{"formula": "BeGeAsP", "sg": "Cc", "xc": "r²SCAN", "remark": "signs depend on the cell's orientation", "SHG coefficient d31 [pm/V]": -39.1, "SHG coefficient d32 [pm/V]": 39.0, "SHG coefficient d11 [pm/V]": 19.6, "SHG coefficient d12 [pm/V]": -2.56, "SHG coefficient d13 [pm/V]": 2.27, "SHG coefficient d33 [pm/V]": 0.30}
{"formula": "ZnBe2Se3", "sg": "Cc", "xc": "r²SCAN", "remark": "signs depend on the cell's orientation", "SHG coefficient d33 [pm/V]": 9.22, "SHG coefficient d11 [pm/V]": -6.95, "SHG coefficient d12 [pm/V]": 6.60, "SHG coefficient d31 [pm/V]": -4.73, "SHG coefficient d32 [pm/V]": -4.65, "SHG coefficient d13 [pm/V]": 0.14}
{"formula": "Ba2MgP2", "sg": "Cmc21", "xc": "r²SCAN", "remark": "signs depend on the cell's orientation", "SHG coefficient d33 [pm/V]": 27.3, "SHG coefficient d31 [pm/V]": -12.3, "SHG coefficient d32 [pm/V]": -8.03}
{"formula": "BaSrMgAs2", "sg": "Cmc21", "xc": "r²SCAN", "remark": "signs depend on the cell's orientation", "SHG coefficient d31 [pm/V]": -13.0, "SHG coefficient d32 [pm/V]": -6.89, "SHG coefficient d33 [pm/V]": -3.76}
{"formula": "ordered Hg0.25Zn0.75S", "sg": "Pmn21", "xc": "r²SCAN", "remark": "signs depend on the cell's orientation", "SHG coefficient d33 [pm/V]": 21.8, "SHG coefficient d31 [pm/V]": -10.1, "SHG coefficient d32 [pm/V]": -8.79}
{"formula": "Zr2Pt2AlBi", "sg": "I-42d", "xc": "r²SCAN", "remark": "signs depend on the cell's orientation", "SHG coefficient d14 [pm/V]": 89.4}
{"formula": "Zr7O11N2", "sg": "P1", "xc": "r²SCAN", "remark": "signs depend on the cell's orientation", "SHG coefficient d11 [pm/V]": -0.61, "SHG coefficient d22 [pm/V]": 0.54, "SHG coefficient d23 [pm/V]": -0.17, "SHG coefficient d16 [pm/V]": 0.03}
{"formula": "CuScS2", "sg": "P3m1", "xc": "r²SCAN", "remark": "signs depend on the cell's orientation", "SHG coefficient d33 [pm/V]": 99.8, "SHG coefficient d31 [pm/V]": -23.3, "SHG coefficient d22 [pm/V]": 16.7}